Computed values

Within HSE06, interstitial H in Ba2ZnSb2 in Ibam is found to have a charge-state transition level (+/-) referenced to the VBM of 0.38 eV and a charge-state transition level (+/-) under the CBM of 0.42 eV.
Interstitial O in Li8Ta2O9 in P-1 was studied in HSE06, where its charge-state transition level (2+/+) referenced to the VBM equals 0.86 eV, its charge-state transition level (2+/+) under the CBM equals 4.70 eV, its charge-state transition level (+/0) referenced to the VBM equals 1.44 eV, its charge-state transition level (+/0) under the CBM equals 4.12 eV, its charge-state transition level (0/-) referenced to the VBM equals 1.77 eV and its charge-state transition level (0/-) under the CBM equals 3.79 eV.
Within HSE06, a Se-on-In antisite defect (Se_In) in tetragonal In2TeSe4 in No. 87 (remark: further charges may be stable) is found to have a charge-state transition level (3+/+) referenced to the VBM of 0.33 eV, a charge-state transition level (3+/+) under the CBM of 1.72 eV, a charge-state transition level (+/0) referenced to the VBM of 0.72 eV, a charge-state transition level (+/0) under the CBM of 1.33 eV, a charge-state transition level (0/-) referenced to the VBM of 0.74 eV and a charge-state transition level (0/-) under the CBM of 1.32 eV.
Within r²SCAN, the Nb-F pair (Nb_Zr–F_O) in monoclinic ZrO2 is found to have a charge-state transition level (2+/+) referenced to the VBM of 2.94 eV and a charge-state transition level (+/0) referenced to the VBM of 3.39 eV.